First-principles data

## Au2 Ba1 Ga2 [P4/nmm], neutral gallium monovacancy (5-fold site), 40-atom supercell
r²SCAN results
mean outward displacement of first-shell atoms from the defect site: -0.040 angstrom
largest atomic shift in the host crystal: 0.424 angstrom

## Cu3 Fr1 S2 [P-3m1], neutral francium monovacancy, 36-atom supercell
r²SCAN results
mean outward displacement of first-shell atoms from the defect site: 0.013 angstrom
largest atomic shift in the host crystal: 0.024 angstrom

## Cu1 In5 Y1 [P4/mmm], neutral copper on the indium site (12-fold site), 28-atom supercell
r²SCAN results
mean outward displacement of first-shell atoms from the defect site: -0.087 angstrom
largest atomic shift in the host crystal: 0.149 angstrom

## La2 Pt1 Rh1 Zn4 [Amm2], neutral platinum monovacancy, 32-atom supercell
r²SCAN results
mean outward displacement of first-shell atoms from the defect site: -0.057 angstrom
largest atomic shift in the host crystal: 0.196 angstrom

## Ge7 Si1 [Pm], neutral germanium monovacancy (site 4 of 14), 32-atom supercell
GGA-PBEsol results
mean outward displacement of first-shell atoms from the defect site: -0.326 angstrom
largest atomic shift in the host crystal: 0.470 angstrom

## Pt2 Sb3 Sn1 [Pm], neutral platinum monovacancy (next to 5 Sb and 1 Sn), 24-atom supercell
r²SCAN results
mean outward displacement of first-shell atoms from the defect site: -0.089 angstrom
largest atomic shift in the host crystal: 0.128 angstrom

## Au1 Nb2 Ru2 [P4/mbm], neutral ruthenium on the niobium site, 30-atom supercell
r²SCAN results
mean outward displacement of first-shell atoms from the defect site: -0.016 angstrom
largest atomic shift in the host crystal: 0.061 angstrom

## Fe1 Zn4 Zr1 [F-43m], neutral zirconium monovacancy, 24-atom supercell
r²SCAN results
mean outward displacement of first-shell atoms from the defect site: -0.027 angstrom
largest atomic shift in the host crystal: 0.041 angstrom

## Au2 In1 Mg3 [Pmc21], neutral indium monovacancy, 24-atom supercell
r²SCAN results
mean outward displacement of first-shell atoms from the defect site: -0.067 angstrom
largest atomic shift in the host crystal: 0.357 angstrom

## Rb1 Se2 V1 [Fddd], neutral selenium monovacancy, 32-atom supercell
GGA-PBEsol results
mean outward displacement of first-shell atoms from the defect site: 0.026 angstrom
largest atomic shift in the host crystal: 0.414 angstrom

## Hf1 Mg1 Sc2 [P4/mmm], neutral scandium monovacancy, 48-atom supercell
r²SCAN results
mean outward displacement of first-shell atoms from the defect site: -0.003 angstrom
largest atomic shift in the host crystal: 0.093 angstrom

## Cs2AuCuSe2 [C2/m], neutral Cs-on-Au antisite, 36-atom cell
GGA-PBEsol results
mean outward displacement of first-shell atoms from the defect site: 0.156 angstrom
largest atomic shift in the host crystal: 0.983 angstrom